First-principles data

r2SCAN+rVV10 predicts that monoclinic La<sub>10</sub>Ge<sub>3</sub>Se<sub>7</sub> in C2/m has an energy above hull of 0.0 meV/atom, a cohesive energy of 5.64 eV/atom, a states at Fermi level of 0.38 per eV per atom, an unenhanced Sommerfeld coefficient of 18.0 mJ/(mol K²) and a density of 6.19 g/cm³. r2SCAN predicts that Y2CuAs2 in P63/mmc has an energy above hull of 106 meV/atom, a cohesive energy of 4.92 eV/atom, a states at Fermi level of 0.32 per eV per atom, an unenhanced Sommerfeld coefficient of 3.75 mJ/(mol K²) and a density of 6.19 g/cm³. r2SCAN+rVV10 gives orthorhombic Ba<sub>6</sub>SbS<sub>4</sub> in Cmcm an energy above hull of 32 meV/atom, a cohesive energy of 4.64 eV/atom, a states at Fermi level of 0.16 per eV per atom, an unenhanced Sommerfeld coefficient of 4.2 mJ/(mol K²), a density of 4.49 g/cm³ and a formation energy with spin-orbit coupling of -2.056 eV/atom. r2SCAN gives TaFeRu2 in P4/mmm an energy above hull of 26 meV/atom, a cohesive energy of 6.59 eV/atom, a states at Fermi level of 0.29 per eV per atom, an unenhanced Sommerfeld coefficient of 2.76 mJ/(mol K²), a density of 12.51 g/cm³ and a formation energy with spin-orbit coupling of -0.291 eV/atom. r2SCAN gives HfIr3Al2 in P4/mmm an energy above hull of 12 meV/atom, a cohesive energy of 6.87 eV/atom, a states at Fermi level of 0.23 per eV per atom, an unenhanced Sommerfeld coefficient of 3.24 mJ/(mol K²), a density of 15.27 g/cm³ and a formation energy with spin-orbit coupling of -1.031 eV/atom. r2SCAN gives Ba2Zn17 in R-3m an energy above hull of 75 meV/atom, a cohesive energy of 1.69 eV/atom, a states at Fermi level of 0.34 per eV per atom, an unenhanced Sommerfeld coefficient of 15.4 mJ/(mol K²) and a density of 6.93 g/cm³. r2SCAN gives tetragonal Ba<sub>2</sub>RhPt<sub>3</sub>Sn<sub>4</sub> in P-4m2 an energy above hull of 11 meV/atom, a cohesive energy of 4.77 eV/atom, a states at Fermi level of 0.54 per eV per atom, an unenhanced Sommerfeld coefficient of 12.7 mJ/(mol K²), a density of 9.94 g/cm³ and a formation energy with spin-orbit coupling of -0.790 eV/atom. r2SCAN predicts that tetragonal Cu<sub>2</sub>AsSe<sub>4</sub> in P-42m has an energy above hull of 59 meV/atom, a cohesive energy of 3.07 eV/atom, a states at Fermi level of 0.76 per eV per atom, an unenhanced Sommerfeld coefficient of 12.53 mJ/(mol K²) and a density of 5.42 g/cm³. r2SCAN gives SrPd2 in P63/mmc an energy above hull of 32 meV/atom, a cohesive energy of 3.96 eV/atom, a states at Fermi level of 0.22 per eV per atom, an unenhanced Sommerfeld coefficient of 1.53 mJ/(mol K²) and a density of 8.19 g/cm³. Measurements on SrPd2 (Cu2Mg type (C15), Fd-3m) find a density of 8.474 g/cm³. r2SCAN predicts that ScMg3 in P4/mmm has an energy above hull of 0.0 meV/atom, a cohesive energy of 2.32 eV/atom, a states at Fermi level of 0.71 per eV per atom, an unenhanced Sommerfeld coefficient of 6.72 mJ/(mol K²) and a density of 2.15 g/cm³. r2SCAN gives tetragonal LaAgBiO in P4/nmm an energy above hull of 77 meV/atom, a cohesive energy of 4.73 eV/atom, a states at Fermi level of 0.24 per eV per atom, an unenhanced Sommerfeld coefficient of 2.28 mJ/(mol K²), a density of 8.33 g/cm³ and a formation energy with spin-orbit coupling of -1.766 eV/atom. r2SCAN predicts that monoclinic Au<sub>8</sub>Sn<sub>3</sub> in C2/m has an energy above hull of 53 meV/atom, a cohesive energy of 3.40 eV/atom, a states at Fermi level of 0.28 per eV per atom, an unenhanced Sommerfeld coefficient of 7.2 mJ/(mol K²), a density of 14.41 g/cm³ and a formation energy with spin-orbit coupling of -0.011 eV/atom. r2SCAN gives orthorhombic ScZr<sub>3</sub>Ir<sub>2</sub> in Pmc2<sub>1</sub> an energy above hull of 0.0 meV/atom, a cohesive energy of 6.69 eV/atom, a states at Fermi level of 0.81 per eV per atom, an unenhanced Sommerfeld coefficient of 11.52 mJ/(mol K²), a density of 9.51 g/cm³ and a formation energy with spin-orbit coupling of -0.804 eV/atom. r2SCAN predicts that monoclinic Sc<sub>3</sub>Mg<sub>2</sub>Zn<sub>2</sub> in C2/m has an energy above hull of 64 meV/atom, a cohesive energy of 2.82 eV/atom, a states at Fermi level of 0.84 per eV per atom, an unenhanced Sommerfeld coefficient of 13.86 mJ/(mol K²) and a density of 3.66 g/cm³. r2SCAN+rVV10 predicts that tetragonal Cs<sub>3</sub>Te<sub>22</sub> in I4/m has an energy above hull of 12 meV/atom, a cohesive energy of 2.57 eV/atom, a states at Fermi level of 0.25 per eV per atom, an unenhanced Sommerfeld coefficient of 14.8 mJ/(mol K²), a density of 5.69 g/cm³ and a formation energy with spin-orbit coupling of -0.277 eV/atom. r2SCAN predicts that tetragonal Ca<sub>2</sub>TaPt<sub>3</sub>Ge<sub>4</sub> in P-4m2 has an energy above hull of 59 meV/atom, a cohesive energy of 5.20 eV/atom, a states at Fermi level of 0.36 per eV per atom, an unenhanced Sommerfeld coefficient of 8.6 mJ/(mol K²), a density of 9.90 g/cm³ and a formation energy with spin-orbit coupling of -0.723 eV/atom. r2SCAN gives orthorhombic NiPt<sub>2</sub>Zn in Cmmm an energy above hull of 6 meV/atom, a cohesive energy of 4.75 eV/atom, a states at Fermi level of 0.56 per eV per atom, an unenhanced Sommerfeld coefficient of 5.28 mJ/(mol K²), a density of 15.7 g/cm³ and a formation energy with spin-orbit coupling of -0.355 eV/atom. r2SCAN predicts that orthorhombic TmZn<sub>2</sub> in Imma has an energy above hull of 0.0 meV/atom, a states at Fermi level of 0.46 per eV per atom, an unenhanced Sommerfeld coefficient of 3.24 mJ/(mol K²) and a density of 8.81 g/cm³. r2SCAN predicts that tetragonal La<sub>5</sub>RhAg<sub>4</sub> in P4/mmm has an energy above hull of 41 meV/atom, a cohesive energy of 4.00 eV/atom, a states at Fermi level of 0.86 per eV per atom, an unenhanced Sommerfeld coefficient of 20.3 mJ/(mol K²) and a density of 7.65 g/cm³. r2SCAN gives tetragonal Mg<sub>3</sub>Pt<sub>2</sub>Au in P4/mmm an energy above hull of 9 meV/atom, a cohesive energy of 4.12 eV/atom, a states at Fermi level of 0.25 per eV per atom, an unenhanced Sommerfeld coefficient of 3.48 mJ/(mol K²), a density of 11.34 g/cm³ and a formation energy with spin-orbit coupling of -0.777 eV/atom. r2SCAN predicts that tetragonal Ag<sub>2</sub>AuSb in P4/mmm has an energy above hull of 94 meV/atom, a cohesive energy of 2.89 eV/atom, a states at Fermi level of 0.30 per eV per atom, an unenhanced Sommerfeld coefficient of 2.80 mJ/(mol K²), a density of 11.49 g/cm³ and a formation energy with spin-orbit coupling of 0.047 eV/atom. r2SCAN gives tetragonal YbZnGaAl<sub>2</sub> in I4mm an energy above hull of 0.0 meV/atom, a cohesive energy of 3.15 eV/atom, a states at Fermi level of 0.35 per eV per atom, an unenhanced Sommerfeld coefficient of 4.15 mJ/(mol K²), a density of 6.47 g/cm³ and a formation energy with spin-orbit coupling of -0.448 eV/atom. r2SCAN gives Ba2AuIn in P4/mmm an energy above hull of 55 meV/atom, a cohesive energy of 3.10 eV/atom, a states at Fermi level of 0.69 per eV per atom, an unenhanced Sommerfeld coefficient of 6.52 mJ/(mol K²), a density of 6.94 g/cm³ and a formation energy with spin-orbit coupling of -0.622 eV/atom. r2SCAN gives orthorhombic NiRhGe<sub>2</sub> in Pmc2<sub>1</sub> an energy above hull of 0.0 meV/atom, a cohesive energy of 4.88 eV/atom, a states at Fermi level of 0.36 per eV per atom, an unenhanced Sommerfeld coefficient of 3.36 mJ/(mol K²) and a density of 8.96 g/cm³. r2SCAN+U predicts that BaLaCoO4 in Cm has an energy above hull of 54 meV/atom, a states at Fermi level of 0.12 per eV per atom, an unenhanced Sommerfeld coefficient of 1.96 mJ/(mol K²) and a density of 6.74 g/cm³. r2SCAN gives V5WMn6 in Cmmm an energy above hull of 56 meV/atom, a cohesive energy of 4.36 eV/atom, a states at Fermi level of 0.68 per eV per atom, an unenhanced Sommerfeld coefficient of 19.3 mJ/(mol K²), a density of 7.91 g/cm³ and a formation energy with spin-orbit coupling of -0.133 eV/atom. r2SCAN predicts that Sc4Ir3Zn in R-3m has an energy above hull of 0.0 meV/atom, a cohesive energy of 5.84 eV/atom, a states at Fermi level of 0.32 per eV per atom, an unenhanced Sommerfeld coefficient of 6.08 mJ/(mol K²), a density of 10.08 g/cm³ and a formation energy with spin-orbit coupling of -0.956 eV/atom. r2SCAN predicts that CaY2Ag6 in P6/mmm has an energy above hull of 56 meV/atom, a cohesive energy of 3.31 eV/atom, a states at Fermi level of 0.59 per eV per atom, an unenhanced Sommerfeld coefficient of 12.51 mJ/(mol K²) and a density of 7.13 g/cm³. r2SCAN gives orthorhombic Sr<sub>3</sub>MgZn<sub>3</sub> in Cmcm an energy above hull of 15 meV/atom, a cohesive energy of 1.82 eV/atom, a states at Fermi level of 0.68 per eV per atom, an unenhanced Sommerfeld coefficient of 11.20 mJ/(mol K²) and a density of 3.88 g/cm³. r2SCAN+rVV10 predicts that monoclinic CH<sub>4</sub>S in C2/c has an energy above hull of 71 meV/atom, a cohesive energy of 3.50 eV/atom, a states at Fermi level of 0.07 per eV per atom, an unenhanced Sommerfeld coefficient of 1.02 mJ/(mol K²) and a density of 1.21 g/cm³. r2SCAN predicts that tetragonal ordered Zr<sub>0.75</sub>Ti<sub>0.25</sub>Zn in P4/mmm has an energy above hull of 14 meV/atom, a cohesive energy of 3.75 eV/atom, a states at Fermi level of 0.19 per eV per atom, an unenhanced Sommerfeld coefficient of 0.92 mJ/(mol K²) and a density of 6.89 g/cm³. r2SCAN gives Co2TaAl in P4/mmm an energy above hull of 133 meV/atom, a cohesive energy of 5.62 eV/atom, a states at Fermi level of 0.36 per eV per atom, an unenhanced Sommerfeld coefficient of 3.40 mJ/(mol K²), a density of 10.25 g/cm³ and a formation energy with spin-orbit coupling of -0.370 eV/atom.